DFT results

HfNbSi (Ima2) | OFR2 | cell volume V (12 atoms): 204.3 Å³
Y2ScNb (Pmm2) | LDA | unit cell volume (Z = 1): 94.83 Å³
WSnTe4 (P-6m2) | rev-vdW-DF2 | unit cell volume: 169.1 Å³ | number of formula units Z: 1
Zr2MnAs2 (P63/mmc) | GGA-PBE | unit cell volume (Z = 2): 177.2 Å³ | volume per atom: 17.72 Å³
TlBaSrCa2Cu3O9 (Pm) | r²SCAN | cell volume: 224.2 Å³ | number of formula units Z: 1
ScTi3Sb2P2 (P3m1) | HSE | conventional cell volume: 148.0 Å³ | number of atoms in the cell: 8
NaNbMoO6 (P1) | r²SCAN | conventional cell volume (18 atoms): 232.2 Å³ | volume per atom: 12.90 Å³
Y2SiGeO7 (Cm) | MACE-MPA-0+D3(BJ) (machine-learned potential) | cell volume (Z = 2): 302.1 Å³
BaMnO3 (P63cm) | HSE | unit cell volume (30 atoms): 414.3 Å³
Na2LiPO4 (I-42m) | MACE-MPA-0 (machine-learned potential) | unit cell volume (16 atoms): 204.7 Å³
Mg2InSbO6 (R3) | r²SCAN | volume of the conventional unit cell (hexagonal axes, Z = 3): 336.3 Å³
ZrIn3 (I4/mmm) | GGA-PBE | cell volume: 183.0 Å³ | number of formula units Z: 2